Calculated properties

When Al4PtRh2Co (R-3m, rhombohedral) is calculated with r²SCAN, the unit-cell volume (hexagonal axes, 24 atoms) is 316.3 Å³.

When ordered PbZr0.5Hf0.5O3 (P4/mmm, tetragonal) is calculated with GGA-PBE, the unit-cell volume is 145.6 Å³ and the number of atoms in the cell is 10.